Simulation summary

Q: What does PBEsol give for TaMoC2 (P-3m1)?
A: The third-law entropy at 298.15 K is 80.32 J/(mol K).

Q: What does PBEsol give for Al3Cu (I4/mmm, tetragonal)?
A: The third-law entropy at 298.15 K is 123.60 J/(mol K).

Q: What does PBEsol give for Al3P2As (P3m1, trigonal)?
A: The third-law entropy at 298.15 K is 140.76 J/(mol K).

Q: What does PBEsol give for ordered AlP0.5As0.5 (P3m1, trigonal)?
A: The third-law entropy at 298.15 K is 49.44 J/(mol K).